{"formula": "Ag1 As1 K2", "sg": "Cmcm, No. 63", "xc": "r2SCAN+rVV10", "energy of formation [eV per atom]": -0.49}
{"formula": "Al2 Rh5 U1", "sg": "I4/mmm, No. 139", "xc": "MACE-MPA-0 (machine-learned potential)", "energy of formation [eV per atom]": -0.84}
{"formula": "Na2 O7 Ru2", "sg": "C2/m, No. 12", "xc": "r²SCAN", "energy of formation [eV per atom]": -1.26}
{"formula": "Bi2 La1 Sb1", "sg": "P4/mmm, No. 123", "xc": "r2SCAN+rVV10", "energy of formation [eV per atom]": -0.66}
{"formula": "Be2 Mg1 Se3", "sg": "Cc, No. 9", "xc": "r²SCAN", "energy of formation [eV per atom]": -1.07}
{"formula": "CsCdSb", "sg": "P63/mmc", "xc": "MACE-MPA-0+D3(BJ) (machine-learned potential)", "energy of formation [eV per atom]": -0.35}
{"formula": "Cu1 Hf1 Sn1", "sg": "P4/nmm, No. 129", "xc": "HSE", "energy of formation [eV per atom]": -0.28}
{"formula": "As1 Ba1 H1", "sg": "P21/m, No. 11", "xc": "rSCAN", "energy of formation [eV per atom]": -0.90}
{"formula": "Cu6 Ni6 Sr1", "sg": "Immm, No. 71", "xc": "r²SCAN", "energy of formation [eV per atom]": 0.04}
{"formula": "Mn8B3C", "sg": "P422", "xc": "LAK", "remark": "doubtful: it includes the strain energy of another functional's geometry", "energy of formation [eV per atom]": 0.45}
{"formula": "Al16 Hf6 Os7", "sg": "Fm-3m, No. 225", "xc": "r²SCAN", "energy of formation [eV per atom]": -0.60}
{"formula": "Ba1 Ni2 Si1", "sg": "Pmmn, No. 59", "xc": "GGA-PBEsol", "energy of formation [eV per atom]": -0.47}
{"formula": "Sc2Pt3Al", "sg": "R-3m", "xc": "MACE-MPA-0 (machine-learned potential)", "energy of formation [eV per atom]": -1.11}
{"formula": "ordered In0.25Ga0.75N", "sg": "P3m1, No. 156", "xc": "r²SCAN", "energy of formation [eV per atom]": -0.45}
{"formula": "BaS", "sg": "P63/mmc", "xc": "r2SCAN+rVV10", "energy of formation [eV per atom]": -2.38, "lab value": "BaS (NaCl type, Fm-3m): formation enthalpy = -443.5 kJ/mol (298 K)"}
{"formula": "Co1 K1 Os1 P2", "sg": "I-4m2, No. 119", "xc": "r²SCAN", "energy of formation [eV per atom]": -0.57}
{"formula": "Ag2 Sn2 Sr1", "sg": "P4/nmm, No. 129", "xc": "HSE", "energy of formation [eV per atom]": -0.34}
{"formula": "Sr3Mg4In2", "sg": "C2/m", "xc": "r²SCAN", "energy of formation [eV per atom]": -0.26}
{"formula": "Br1 Cu1 La1 Nb2 O7", "sg": "P4/mmm, No. 123", "xc": "r²SCAN", "energy of formation [eV per atom]": -2.64}
{"formula": "Ga4 Pd2 Ru1 Y1", "sg": "R-3m, No. 166", "xc": "r²SCAN", "energy of formation [eV per atom]": -0.62}
{"formula": "C2 Nb3", "sg": "R3m, No. 160", "xc": "PET-OMAD-S (machine-learned potential)", "energy of formation [eV per atom]": -0.55}
{"formula": "Ba2 O6 Os1 Tl1", "sg": "C2/m, No. 12", "xc": "r²SCAN", "energy of formation [eV per atom]": -1.91}
{"formula": "Pt1 Ti2 V1", "sg": "P42/mmc, No. 131", "xc": "r²SCAN", "energy of formation [eV per atom]": -0.63}
{"formula": "AlGaN (50% Al)", "sg": "P63mc, No. 186", "case": "chemically disordered alloy", "xc": "r²SCAN", "energy of formation [eV per atom]": -1.14}